Nb<sub>6</sub>InSi (F4<sub>1</sub>32)
functional: anisotropic Eliashberg theory in r²SCAN
superconducting temperature by anisotropic Eliashberg theory in r2SCAN: 22.1 K